When cadmium manganese iodide (CdMnI₄) [C2/m] is calculated with r2SCAN+U+rVV10, the electron mass within layers is 0.44 m_e, the electron density of states mass is 1.1 m_e, the effective density of conduction states at 300 K is 3e+19 per cm³, the distance to the next conduction band of its spin is 0.70 eV, the hole mass is 1.1 m_e and the hole mass within layers is 0.76 m_e.